Calculated properties

crystal, symmetry, theory, net magnetization [μ_B/atom]
Co₂PdPt, P4/nmm, r2SCAN, 1.17
Na₃MnGa₃O₈, R3̄m, r²SCAN+U, 0.00